Calculated properties

| formula | symmetry | case | method | result |
|---|---|---|---|---|
| Ra2NpO2(PO4)2 | No. 12 | - | r²SCAN | net magnetization 0.07 μB per atom |
| Sr2TiSnO6 | No. 12 | - | r²SCAN | calculated E_g (direct) 3.56 eV; calculated SOC-corrected band gap 3.56 eV |
| Cu12VAs3S16 | No. 161 | - | r²SCAN | calculated E_g (direct) 0.72 eV |
| SrCaFe2As2F2 | No. 99 | - | r²SCAN | largest sphere-integrated spin magnetic moment 2.90 μ_B; energy of the lowest competing magnetic order relative to the lowest altermagnetic order -230 meV per magnetic atom |
| Ta2Mo2O11 | No. 166 | - | r2SCAN+rVV10 | 11 component of the elastic stiffness tensor in Voigt notation 164 GPa; 12 component of the elastic stiffness tensor in Voigt notation 79.3 GPa; 13 component of the elastic stiffness tensor in Voigt notation 31.1 GPa; 33 component of the elastic stiffness tensor in Voigt notation 37.7 GPa; 44 component of the elastic stiffness tensor in Voigt notation 22.1 GPa; 14 component of the elastic stiffness tensor in Voigt notation -3.5 GPa |
| Rb2K2ZnBi2 | No. 166 | constrained to the Cs2K2ZnBi2 lattice | GGA-PBEsol | bulk elastic modulus 10 GPa |
| Cs2CeAsS3Cl2 | Pnma | - | r2SCAN+rVV10 | opposite-spin valence band edge below the VBM 1.05 eV; spin splitting between the conduction band edges 0.51 eV |
| TlAg2VCl6 | No. 1 | - | r2SCAN+U+rVV10 | effective density of states in the valence band at 300 K 1.3e+20 cm⁻³; energy separation to the next valence band of the same spin 0.14 eV; magnitude of the VBM offset between spin channels 0.02 eV |
| La2RhAgZn4 | No. 38 | - | r²SCAN | DOS at E_F 0.50 per eV per atom |
| ordered GeSe0.25Te0.75 | No. 6 | ε_[100] = -1.6%, uniaxial | r2SCAN+rVV10 | a-axis lattice constant 4.246 Å; lattice parameter b 4.135 Å; c lattice constant 11.93 Å; ρ 5.977 g/cm3; ⟨d_NN⟩ 2.736 Å; shortest bond length from Te to its first coordination sphere 2.794 Å |
| C12H9Cl2N3O4 | No. 2 | - | r2SCAN+rVV10 | d_NN(C–Cl) 1.72 Å |
| CaCu2O2 | No. 141 | (100) face | r²SCAN | specific surface energy 0.76 J m-2 |
| KH2PO3S | Cm | - | r²SCAN | E_f -1.66 eV atom⁻¹ |
| KFeBP2O8(OH) | No. 14 | - | HSE | calculated bandgap energy 4.19 eV |
| ZrSnSb | No. 70 | - | r²SCAN | V_zz(Sb) -22.0 ×10²¹ V/m²; EFG asymmetry parameter η at the Sb site 0.80; Sb quadrupolar coupling constant C_Q (absolute value) 289 MHz; highest zero-field quadrupole resonance frequency of the Sb nuclei 78.9 MHz |
| Na2AgSrF8 | No. 2 | - | r²SCAN | net magnetization 0.00 μB per atom |